DFT results

Task: estimate the r2SCAN+rVV10 result for Ge2 Mn1 Na2 Se6 (I4/mcm).
Answer: E(VB) − E(VB−1) in the spin channel of the valence-band maximum 0.00 eV

Q: What does r2SCAN with spin–orbit coupling give for p-type carriers in paracelsian (BaAl₂Si₂O₈) (remark: The holes are so heavy that they may hop rather than move in bands, which the calculation assumes)?
A: The peak relaxation-time-normalized power factor at 300 K is 2.3 ×10¹⁰ W/(m K² s), the peak relaxation-time-normalized power factor at 600 K is 3.3 ×10¹⁰ W/(m K² s) and the peak relaxation-time-normalized power factor at 900 K is 3.6 ×10¹⁰ W/(m K² s).